Formula  Symmetry  Method  Remark  Total magnetic moment [μB per formula unit]
Y₂CoGe  Amm2  r2SCAN  -  0.90
L12 Fe3Pd  Pm-3m  BLYP  -  8.67
Nb₂Fe₃Co  P6₃/mmc  PBEsol  -  2.24
Td-MoTe₂  -  r²SCAN+rVV10  -  0.00
rock-salt InN  Fm-3m  r²SCANh  -  0.00
SiS2-type BeCl₂  -  r²SCAN+D3  -  0.00
GeAs2  Pbam  r²SCAN+D4  -  0.00
Rb₃SbTe₄  Cmc2₁  r²SCAN+rVV10  -  0.00
Mg₃MnTe₄  P-3m1  r²SCAN+rVV10  -  0.00
Mn₂GeSiTe₆  P31m  r2SCAN  -  8.0
YFe₆Ge₆  Cmcm  PBE  other calculations of this phase find no net moment  11.49
CoSb₂O₆  P-31m  B3PW91  other calculations of this phase find no net moment  3.00
NiPt  R-3m  PBEsol  -  0.96
Rb₄Fe₄O₇Cl₂  P-3  PBE  -  0.00
SrCo3AlGa  P63/mmc  r2SCAN  another spin order may be lower  3.53
CaF2  P42/mnm  r2SCAN  -  0.00